Calculated properties

HSEsol predicts that Sn3S5Se (P31m, trigonal) (+1.5% biaxial strain in the (0001) plane) has a calculated bandgap energy of 1.90 eV.
HSE06 hybrid DFT gives CdMg5O6 (P2/m, monoclinic) (on the lattice of Mg5ZnO6) a calculated bandgap energy of 4.99 eV.